DFT results

Al3GaO6 (Pm) / DFT-PBEsol / unit cell volume 93.39 Å³ / number of atoms in the cell 10